{"compound": "La-Co-Ag compound La6CoAg2", "space_group": "P2_1/c, monoclinic", "method": "DFT-r2SCAN", "cell volume V [Å³]": 568.8, "number of formula units Z": 2}
{"compound": "GdB6 (gadolinium boride)", "space_group": "Pm-3m, cubic", "method": "r²SCAN+rVV10", "cell volume V [Å³]": 68.60, "number of atoms in the cell": 7, "volume per atom [Å³]": 9.800}
{"compound": "Ti3IrSi4 (titanium iridium silicide)", "space_group": "Pm, monoclinic", "method": "PET-OMat-S (machine-learned potential)", "cell volume V (Z = 1) [Å³]": 116.3}
{"compound": "YAlCO", "space_group": "R-3m, rhombohedral", "method": "MACE-MPA-0 (machine-learned potential)", "cell volume V (hexagonal axes, Z = 6) [Å³]": 325.9, "volume per atom [Å³]": 13.58}
{"compound": "La-Pt-Al compound LaPt3Al2", "space_group": "P6/mmm, hexagonal", "method": "DFT (LDA)", "cell volume V [Å³]": 105.0, "number of atoms in the cell": 6}
{"compound": "K2AgAuO4 (potassium silver gold oxide)", "space_group": "P-1, triclinic", "method": "DFT-PBE", "cell volume V [Å³]": 129.0, "number of formula units Z": 1}
{"compound": "Hg-Sn-Bi compound HgSnBi2", "space_group": "Pmmn, orthorhombic", "method": "DFT-r2SCAN", "cell volume V (Z = 2) [Å³]": 238.7, "volume per atom [Å³]": 29.84}
{"compound": "Ni2GeSe3", "space_group": "Cc, monoclinic", "method": "DFT-r2SCAN", "cell volume V [Å³]": 486.7, "number of formula units Z": 4}
{"compound": "ordered W0.5Mo0.5S2", "space_group": "C2/m, monoclinic", "method": "PET-OMAD-S+D3(BJ) (machine-learned potential)", "cell volume V [Å³]": 393.7, "number of atoms in the cell": 24}
{"compound": "4H-Ge", "space_group": "P6_3/mmc, hexagonal", "method": "DFT-PBEsol", "cell volume V [Å³]": 182.6, "number of atoms in the cell": 8}
{"compound": "ZrTi2MoGe8 (zirconium titanium molybdenum germanide)", "space_group": "C222, orthorhombic", "method": "DFT-r2SCAN", "cell volume V [Å³]": 389.3, "number of formula units Z": 2}
{"compound": "GaAlP2", "space_group": "R3m", "method": "DFT (LDA)", "cell volume V (hexagonal axes) [Å³]": 241.1, "number of formula units Z": 3}
{"compound": "Lu-Fe-Zn compound LuFeZn4", "space_group": "F-43m, cubic", "method": "HISS", "cell volume V [Å³]": 383.3, "number of formula units Z": 4, "volume per atom [Å³]": 15.97}
{"compound": "HfSi4C5", "space_group": "P3m1, trigonal", "method": "PET-MAD-S 1.6 (machine-learned potential)", "cell volume V [Å³]": 114.3, "number of formula units Z": 1}
{"compound": "CdAl2B6 (cadmium aluminum boride)", "space_group": "P6/mmm, hexagonal", "method": "SCAN", "cell volume V (9 atoms) [Å³]": 84.63}
{"compound": "Cu6FeSbO8", "space_group": "C2/m, monoclinic", "method": "r²SCAN+U", "cell volume V [Å³]": 386.6, "number of atoms in the cell": 32}